Computed values

crystal, symmetry, functional, result
HfTiCu2Ge2, #107, PET-OMat-S (machine-learned potential), unit-cell volume (12 atoms) 186.2 Å³
ZrBrCl4, #2, optB86b-vdW, unit-cell volume 352.4 Å³; number of formula units Z 2; volume per atom 29.37 Å³
Sn5PbTe6, #162, r2SCAN, unit-cell volume (Z = 1) 400.5 Å³
Ni4Cd2Ga3, #139, r2SCAN, unit-cell volume (18 atoms) 243.9 Å³
GaSb, #166, PBEsol, unit-cell volume (hexagonal axes) 345.7 Å³; number of atoms in the cell 12
CrV7Si3BO16, #160, r2SCAN, "unit-cell volume (hexagonal axes, Z = 3) 792.1 Å³"
AgCu4Zn5, #123, PBEsol, unit-cell volume 128.7 Å³; number of formula units Z 1
RbMg4Bi3, #123, LDA, unit-cell volume (Z = 1) 248.5 Å³
TaVC2, #166, PBE, "unit-cell volume (hexagonal axes, Z = 3) 122.6 Å³; volume per atom 10.21 Å³"
Sr2NiH6, #64, r2SCAN, unit-cell volume 403.6 Å³; number of atoms in the cell 36; volume per atom 11.21 Å³
TlH2F, #123, PBE, unit-cell volume (4 atoms) 68.04 Å³
Be2Ge2PBi2As, #1, r2SCAN, unit-cell volume 182.9 Å³; number of atoms in the cell 8
InGaSSe, #186, r²SCAN+D3(BJ), unit-cell volume 203.1 Å³; number of atoms in the cell 8
Mn5Co6In, Cmmm, SevenNet-l3i5 (machine-learned potential), unit-cell volume 301.1 Å³; number of atoms in the cell 24; volume per atom 12.54 Å³
Tl2TeI6, #14, BEEF-vdW, unit-cell volume 840.1 Å³; number of formula units Z 2; volume per atom 46.67 Å³
NaCuSc2Te4, #123, r2SCAN, unit-cell volume 205.3 Å³; number of atoms in the cell 8
LiLuTe2, #164, PBEsol, unit-cell volume (4 atoms) 105.3 Å³
At2ICl, Pm, r²SCAN+rVV10, unit-cell volume 327.6 Å³; number of formula units Z 2; volume per atom 40.95 Å³
KTlI2, #166, r2SCAN, unit-cell volume (hexagonal axes) 532.8 Å³; number of atoms in the cell 12; volume per atom 44.40 Å³
Nb4GaC3, #194, PET-OMAD-S (machine-learned potential), unit-cell volume (16 atoms) 202.3 Å³
Na3SbS4, #217, r2SCAN, unit-cell volume 367.8 Å³; number of formula units Z 2
PbGe2, #141, r2SCAN, unit-cell volume 345.2 Å³; number of atoms in the cell 12
Y2ZrO5, #63, PBE, unit-cell volume 507.4 Å³; number of formula units Z 4
In7NP6, #160, PBE0, unit-cell volume (hexagonal axes) 1011 Å³; number of formula units Z 3; volume per atom 24.08 Å³
ZrVRu, #74, r2SCAN, unit-cell volume (Z = 4) 195.7 Å³
SmCuO3, #167, r2SCAN, "unit-cell volume (hexagonal axes, 30 atoms) 328.5 Å³"
NiV2S4, C2/m, MACE-MPA-0 (machine-learned potential), unit-cell volume (14 atoms) 207.7 Å³
YAgOS, #119, PBE, unit-cell volume 293.5 Å³; number of formula units Z 4
Hf3InN4, #221, r2SCAN, unit-cell volume 95.33 Å³; number of formula units Z 1; volume per atom 11.92 Å³
Sr2SF2, #139, r2SCAN, unit-cell volume (Z = 2) 194.6 Å³
CrPd6Al, #65, r2SCAN, unit-cell volume (16 atoms) 234.6 Å³
Ti3RhPt2, #123, r²SCAN+SOC, unit-cell volume (6 atoms) 90.48 Å³